Calculated properties

| formula | symmetry | case | functional | remark | result | expt. |
|---|---|---|---|---|---|---|
| hexagonal Mg2 Pd1 | P$\bar{6}$2m | - | DFT-r2SCAN | - | formation energy from the elements -0.48 eV/atom | - |
| cubic Pt | Fm$\bar{3}$m | - | DFT (LDA) | - | density of electronic states g(E) within roughly 0.2 eV on either side of the Fermi level 1.750 states/eV per atom; Fermi-surface average of v$_{F}$ 4.466 10⁵ m/s; ħω_p (directional average) 9.121 eV; orientationally averaged ρλ figure of merit 3.344 10⁻¹⁶ Ω m² | plasma energy 5.1 eV |
| trigonal Cs1 Mo2 O8 Y1 | P$\bar{3}$m1 | - | DFT-r2SCAN | - | mass per unit volume 3.51 g/cm3; formation energy with respect to competing phases 20 meV atom⁻¹; cohesive energy E$_{c}$ 5.86 eV/atom | - |
| As | - | substitutional tellurium impurity in a sheet, 1 in 32 | MS2 | doubtful | net spin magnetic moment per cell 0.992 Bohr magnetons | - |
| In3AlN4 | C2/m | - | DFT (LDA) | doubtful | average electron effective mass 0.26 mₑ | - |
| orthorhombic Cd3 Se1 Te2 | C222 | - | MACE-MPA-0 (machine-learned potential) | - | mean atomic volume 30.3 Å^3/atom | - |
| tetragonal C2 Ta1 Zr1 | I4$_{1}$/amd | - | DFT-PBEsol | - | bulk resistivity at room temperature 18.0 μΩ-cm | - |
| hexagonal Ag1 Ge1 Sc1 | P6$_{3}$mc | - | BEEF-vdW | - | mass per unit volume 6.43 g/cm3; DOS(E$_{F}$) 0.18 per eV per atom | - |
| monoclinic Cd4 S1 Te3 | Cm | - | PET-OMAD-S (machine-learned potential) | - | polycrystalline shear modulus in the Voigt-Reuss-Hill approximation 13.49 GPa; isotropic Young's modulus in the Voigt–Reuss–Hill (VRH) scheme 36.67 GPa; highest zone-center phonon frequency of the computed cell 245.7 cm-1; mixing enthalpy with respect to P63mc CdS and P63mc CdTe 28.88 meV atom⁻¹; polycrystalline Poisson's ratio ν (Hill average) 0.359; polycrystalline longitudinal elastic wave velocity v$_{l}$ 3.291 km s⁻¹ | - |
| In2Ga2N3As | Pm | - | PET-OMAD-S (machine-learned potential) | - | polycrystalline shear modulus in the Voigt-Reuss-Hill approximation 41.19 GPa; isotropic Young's modulus in the Voigt–Reuss–Hill (VRH) scheme 110.2 GPa; polycrystalline Poisson's ratio ν (Hill average) 0.337; Vickers hardness (empirical model) 6.219 GPa; polycrystalline longitudinal elastic wave velocity v$_{l}$ 5.137 km s⁻¹; transverse wave speed c$_{T}$ in a polycrystalline solid 2.545 km s⁻¹ | - |
| B19 WIr | Pmma | - | DFT-PBE | - | density of electronic states g(E) within roughly 0.2 eV on either side of the Fermi level 0.624 states/eV per atom; Fermi-surface average of v$_{F}$ 5.724 10⁵ m/s | - |
| rock-salt LiCl | - | +3.6% biaxial strain in the (001) plane, other dimensions held | DFT-r2SCAN | - | average electron effective mass 0.46 mₑ | - |
| hexagonal Ga2 Ge4 Hf1 Mn6 | P6/mmm | - | DFT-PBE | - | magnetic moment per atom 0.86 μB per atom | - |
| triclinic Cu1 F6 Mn1 | P$\bar{1}$ | - | DFT-r2SCAN | - | maximum magnetic moment on an individual atom 2.43 Bohr magnetons; μ$_{0M}$ 0.25 T | - |
| akimotoite (MgSiO$_{3}$) | R$\bar{3}$ | - | DFT-PBEsol | - | formation energy from the elements -2.87 eV/atom | formation enthalpy -1490 kJ/mol (ilmenite, 298 K) |
| AgMoO2(AsO4) | P21/c | - | DFT-r2SCAN | - | mass per unit volume 5.15 g/cm3; formation energy with respect to competing phases 40 meV atom⁻¹; cohesive energy E$_{c}$ 4.59 eV/atom | - |
| monoclinic Ba2 H2 O5 Tc1 | P2/m | - | DFT-r2SCAN | - | magnetic moment per atom 0.00 μB per atom | - |
| trigonal Al2 O7 Sn4 | P$\bar{3}$m1 | - | DFT-r2SCAN | - | mass per unit volume 4.30 g/cm3; cohesive energy E$_{c}$ 5.07 eV/atom | - |
| CuGaO$_{2}$ doped to 10^18 cm⁻³ with magnesium, grown at 910 °C in 10^0 bar of hydrogen with anion and copper shares of 0.7 and 1 respectively, and subsequently annealed at 600 °C | - | - | r²SCAN | hydrogen from H2 or its compound with the anion, whichever gives it the lower chemical potential | log10 of the hole concentration in cm⁻³ 19.69; log10 of the compensating charge concentration in cm⁻³ 14.64; thermodynamic supersaturation -1.17 eV | - |
| monoclinic Al5 Cu2 Ni3 | C2/m | - | DFT-r2SCAN | doubtful: it includes the strain energy of another functional's geometry | formation energy from the elements -0.46 eV/atom | - |
| Li5Cu5Zn6Ga4 | I-4 | - | DFT-r2SCAN | - | mass per unit volume 6.57 g/cm3; formation energy with respect to competing phases 28 meV atom⁻¹; cohesive energy E$_{c}$ 2.59 eV/atom; DOS(E$_{F}$) 0.21 per eV per atom | - |
| ScVC2 | P63/mmc | - | DFT-r2SCAN | - | modulus of rigidity (G) 151 GPa; Young's modulus 367 GPa | - |
| cubic I2 O5 Sc2 Sr3 | I2$_{1}$3 | - | r²SCAN+rVV10 | - | effective hole mass m$_{h}$* along the direction of largest mass 2.15 mₑ; VB1–VB2 splitting at the VBM 0.38 eV; closest approach in energy of the next band to the lowest conduction band in the vicinity of the CBM 0.59 eV; minimum VB1–VB2 splitting over states near the VBM 0.16 eV; splitting between the spin-up and spin-down conduction band minima 0.00 eV; depth of the highest opposite-spin valence state below the valence band maximum 0.00 eV | - |
| Ba3Ti2GeO9 | P-3m1 | - | DFT-r2SCAN | - | mass per unit volume 6.43 g/cm3; cohesive energy E$_{c}$ 6.05 eV/atom | - |
| monoclinic Li2 Mn3 O6 | C2/m | - | DFT-r2SCAN | - | mass per unit volume 4.25 g/cm3; formation energy with respect to competing phases 32 meV atom⁻¹; cohesive energy E$_{c}$ 4.86 eV/atom | - |
| orthorhombic Al1 Au1 La1 | Pnma | - | DFT-r2SCAN | - | mass per unit volume 8.67 g/cm3; formation energy with respect to competing phases 23 meV atom⁻¹; cohesive energy E$_{c}$ 4.44 eV/atom; DOS(E$_{F}$) 0.82 per eV per atom | - |
| Y2Pt | Pnma | - | DFT-r2SCAN | - | modulus of rigidity (G) 24 GPa; Young's modulus 66 GPa | - |
| orthorhombic Cu4 Ni1 Zn1 | Cmmm | - | DFT-r2SCAN | - | α$_{sol}$ (flat surface) 28 %; −ε′/ε″ (555 nm) 0.76; power reflection coefficient at 555 nm 66 %; visible light transmittance of a film 10 nm thick 28 %; reflectance difference between polarizations at 555 nm 4 points; second-highest principal plasma energy divided by the highest 0.85 | - |
| B2 YZn | Pm$\bar{3}$m | +3% uniaxial strain along [001] | DFT-r2SCAN | without LO-TO splitting | highest Γ-point phonon frequency 145 cm-1 | - |
| ZrBe2Si2 | P4/mmm | no spin | DFT-r2SCAN | - | mass per unit volume 4.06 g/cm3; cohesive energy E$_{c}$ 4.70 eV/atom; DOS(E$_{F}$) 0.28 per eV per atom | - |
| monoclinic F6 Ge1 Hg1 Rb1 | C2/m | - | DFT-HSE06 | - | formation energy from the elements -2.45 eV/atom | - |
| tetragonal K4 Mn2 Sb4 Ti1 | I$\bar{4}$2m | - | r²SCAN+rVV10 | - | mass per unit volume 3.77 g/cm3; cohesive energy E$_{c}$ 2.96 eV/atom | - |